CePtGe [Pmmn] by r²SCAN -> total spin moment per formula unit 0.4 μB
HfTc2Al [Fm-3m] by GGA-PBEsol -> magnetic moment 0.00 μB/formula unit
CdPoF6 [R-3] by r²SCAN -> magnetic moment per formula unit 0.00 μB
ErAuCu4 [F-43m] by HSE (remark: other calculations of this phase find no net moment) -> total magnetic moment 3.46 μB per formula unit
Sr2ZnGe2O7 [P-421m] by HSE -> net magnetic moment per formula unit 0.00 μB
TiFe6Ge6 [P6/mmm] by r²SCAN -> net magnetic moment 0.00 μB/formula unit
TiNb3N4 [Pm-3m] by r²SCAN -> magnetic moment 0.00 μB per formula unit
LiIn5S8 [P-42m] by r2SCAN+rVV10 -> total magnetic moment 0.00 μB/formula unit
TlAl3Te5 [P21] by r²SCAN -> total magnetic moment 0.00 μB/formula unit
LuFeB3P [Pbam] by GGA-PBE -> total spin moment 0.00 μB/formula unit
InHfS2 [R-3m] by r2SCAN+rVV10 -> net magnetic moment per formula unit 0.00 μB
BaN2 [I4/mmm] by r2SCAN+rVV10 -> magnetic moment 0.00 μB per formula unit
Fe3CrO4(OH)4 [R3m] by r2SCAN+rVV10 -> net moment 2.00 μB per formula unit
Ca6HfO8 [Fmmm] by HSE -> magnetic moment per formula unit 0.00 μB
Ba6Mn2PdTe3O18 [P-3m1] by r2SCAN+U -> total magnetic moment 0.00 μB per formula unit
SrCu4TiO(PO4)4 [P4212] by r²SCAN -> total magnetic moment per formula unit 0.00 μB